Computed values

r2SCAN run on RhSc3Y (Pmmn, No. 59) (remark: metallic, and in good metals electrons carry most of the heat) finished: ratio of bulk modulus to shear modulus = 2.77, compressional wave velocity = 4.43 km/s, v_t = 2.19 km/s, v_m = 2.45 km/s, T_Debye = 255 K, glass limit of κ_lat = 0.60 W m-1 K-1
HSE06 run on Cu3Pt (Pm-3m, No. 221), Ni_Pt, 1 in 8 finished: average DOS within approximately ±0.4 eV of the Fermi level = 0.293 states/eV per atom
HSE06 + spin-orbit coupling run on Ba2Mg2Sb3 (C2/m, No. 12), hole transport finished: Seebeck coefficient (1e+18 cm⁻³ doping, 600 K) = 537 μV K⁻¹, Seebeck coefficient (1e+19 cm⁻³ doping, 600 K) = 359 μV K⁻¹, Seebeck coefficient (1e+20 cm⁻³ doping, 600 K) = 163 μV K⁻¹
r²SCAN + spin-orbit coupling run on O12ScY7 (C2/c, No. 15), hole transport (remark: The holes are so heavy that they may hop rather than move in bands, which the calculation assumes) finished: Seebeck coefficient (1e+18 cm⁻³ doping, 600 K) = 811 μV K⁻¹, Seebeck coefficient (1e+19 cm⁻³ doping, 600 K) = 612 μV K⁻¹, Seebeck coefficient (1e+20 cm⁻³ doping, 600 K) = 414 μV K⁻¹, Seebeck coefficient (1e+21 cm⁻³ doping, 600 K) = 214 μV K⁻¹
r²SCAN+rVV10 shifted to the HSE06 gap run on Br6Li2PdTl (P-1, No. 2) finished: refractive index extrapolated to infinite wavelength = 2.40, ε_∞ = 5.74, n(589 nm) = 3.00, birefringence in the long-wavelength limit = 0.210, Δn(589 nm) = 0.817, E_onset (direct absorption, α = 1/μm) = 1.28 eV
r2SCAN run on O3SiZn (Ibam, No. 72), Co_Si, 1 in 8 (remark: doubtful: it includes the strain energy of another functional's geometry) finished: ΔE_sub = 7.1 eV
SevenNet-0 (machine-learned potential) run on GeMoNi (P-6m2, No. 187) finished: lowest zone-centre optic mode frequency (negative when imaginary) = -78.81 1/cm
r²SCAN + spin-orbit coupling run on AgCNO (P21/m, No. 11), hole transport finished: Seebeck coefficient (1e+18 cm⁻³ doping, 900 K) = 783 μV K⁻¹, Seebeck coefficient (1e+19 cm⁻³ doping, 900 K) = 585 μV K⁻¹, Seebeck coefficient (1e+20 cm⁻³ doping, 900 K) = 387 μV K⁻¹, Seebeck coefficient (1e+21 cm⁻³ doping, 900 K) = 194 μV K⁻¹
BEEF-vdW run on Co7Cu (Fm-3m, No. 225) finished: stiffness matrix element C44 = 123.2 GPa, maximum spin magnetic moment on a single atom = 1.711 Bohr magnetons, Poisson's ratio (Voigt–Reuss–Hill average) = 0.306, v_L (polycrystal) = 5.748 km/s, transverse wave speed c_T in a polycrystalline solid = 3.036 km/s, Debye temperature (elastic) = 452.0 K
r2SCAN run on NiV3Zr2 (R-3m, No. 166) finished: bare plasma frequency ω_pl = 2.66 eV, root mean square (RMS) electron velocity on the Fermi surface = 2.10 ×10⁵ m/s, resistivity–mean free path product (ρλ) = 15.8 ×10⁻¹⁶ Ω m², minimum unscreened plasma frequency = 2.28 eV, Drude plasma energy (maximum over directions) = 2.83 eV, electrical resistivity times electron mean free path (ρ·λ) for transport along the best axis = 14.2 ×10⁻¹⁶ Ω m²
PBEsol run on MoNi2 (C2/c) finished: bulk resistivity at room temperature = 27 μΩ-cm
PBEsol run on GeTiO3 (Amm2) finished: directional harmonic mean hole mass ⟨1/m_h*⟩⁻¹ = 0.659 m0
r²SCAN+rVV10 run on trigonal Sc2C(0001) deposited on hexagonal perovskite Ba5Ta4O15(0001) finished: shortest film–substrate distance = 2.09 Å, interface dipole = 2.25 eV
r2SCAN run on Sc2N (R-3m), (10-11) surface, ending in Sc over N finished: mean surface energy γ = 1.61 J/m², mean direction-averaged surface stress (tensile positive) = 1.6 N/m
HSE06 run on CaNpS4Tl2 (P2/m, No. 10) finished: calculated VBM–CBM gap = 1.5 eV
r2SCAN run on CuSb2Tb (P4/nmm, No. 129) finished: bulk resistivity times mean free path along the axis where the product is largest = 63.2 ×10⁻¹⁶ Ω m²
r2SCAN run on As4W5 (I4/m, No. 87) finished: bulk resistivity times mean free path along the axis where the product is largest = 39.9 ×10⁻¹⁶ Ω m²
r²SCAN+rVV10 run on C13H18BrNO2 (P-1, No. 2) finished: C44 = 5.5 GPa, C55 = 10.2 GPa, C66 = 5.5 GPa, C14 = -0.7 GPa, C15 = 2.4 GPa, C16 = 3.7 GPa
vdW-DF-cx run on Ca4O5Zn (I4, No. 79), +1.8% shear strain between [001] and [110] finished: calculated min. direct gap = 3.297 eV
r²SCAN+U run on CsMnO4P (Pna21, No. 33) finished: magnetic moment per atom = 0.0 μB per atom
r2SCAN run on CoSi3Zr (Cmmm, No. 65) finished: CIELAB lightness L* = 75, CIE a* = 0.00, CIELAB b* (+ yellow, − blue) = 2, C* = 2
G₀W₀@r²SCAN (with r²SCAN's spin-orbit coupling added) run on F6NaNb (R-3, No. 148) finished: calculated smallest direct gap from G0W0 with spin-orbit coupling = 10.14 eV, calculated E_g,dir − E_g (G0W0+SOC) = 0.02 eV
r2SCAN run on ClLa3O8Si2 (C2/c, No. 15), at 600 K finished: frequency at 50% cumulative lattice thermal conductivity for 100 nm grains = 77 1/cm, frequency at 90% cumulative lattice thermal conductivity for 100 nm grains = 550 1/cm
r²SCAN+rVV10 run on orthorhombic Ag2SO4(011) deposited on tetragonal Si3Ge(110) [diamond structure (100)] finished: interfacial work of separation = 1.58 J/m², shortest film–substrate distance = 1.74 Å, interface dipole = -0.21 eV